DFT results

Cs2AlH4F [P4/mmm] by HSE06 hybrid DFT => calculated electronic band gap 2.79 eV